Simulation summary

SrZrO3 in Imma was studied in MACE-MPA-0 (machine-learned potential), where its cell volume (20 atoms) equals 288.4 Å³. Ag2Au3Zn2 in Immm was studied in r2SCAN, where its cell volume (14 atoms) equals 233.8 Å³. Mn3Si in Pm-3n was studied in r2SCAN (remark: doubtful: the run may have ended in a false, metastable or unconverged electronic or spin state), where its cell volume equals 90.68 Å³ and its number of atoms in the cell equals 8. ordered Cd0.75Zn0.25O in P-43m was studied in MS-B86bl, where its cell volume (8 atoms) equals 125.3 Å³. Hg2Ge2Sb3P in C2 was studied in r2SCAN, where its cell volume equals 463.7 Å³ and its number of formula units Z equals 2. Au2PdPbO4 in I-4m2 was studied in PBEsol, where its cell volume (16 atoms) equals 221.8 Å³ and its volume per atom equals 13.86 Å³. Ge3Si6C in Cm was studied in PET-MAD-S 1.6 (machine-learned potential), where its cell volume equals 375.8 Å³, its number of atoms in the cell equals 20 and its volume per atom equals 18.79 Å³. Within PBEsol, Cd2Ge2N3Cl3 in R3 is found to have a cell volume (hexagonal axes) of 494.9 Å³, a number of formula units Z of 3 and a volume per atom of 16.50 Å³. Within r2SCAN, SrIr3Ga2 in P6/mmm is found to have a cell volume (Z = 1) of 106.3 Å³. Within LDA, RbBe4As3 in P4/mmm is found to have a cell volume (8 atoms) of 136.0 Å³. C8H6N2O2S4 in P-1 was studied in rVV10, where its cell volume equals 267.4 Å³, its number of atoms in the cell equals 22 and its volume per atom equals 12.15 Å³. Within AM05, Hg4SnS4Te in R3m is found to have a cell volume (hexagonal axes) of 669.9 Å³ and a number of formula units Z of 3.